Computed values

PdNiGe2 (space group P2_1/m) / DFT (r2SCAN) / CIELAB lightness L* 79 / colour parameter a* 0.00 / CIE 1976 b* coordinate 2 / C* (CIELAB color) 2
Sc2ZrIr3 (space group Cmmm) / DFT (r2SCAN) / CIELAB lightness L* 74 / colour parameter a* 6 / CIE 1976 b* coordinate 7 / C* (CIELAB color) 9
AlCa2Ge (space group Amm2) / DFT (r2SCAN) / CIELAB lightness L* 73 / colour parameter a* 7 / CIE 1976 b* coordinate 2 / C* (CIELAB color) 7
Pt4Mg2Si3 (space group Cmce) / DFT (r2SCAN) / CIELAB lightness L* 78 / colour parameter a* 3 / CIE 1976 b* coordinate 10 / C* (CIELAB color) 11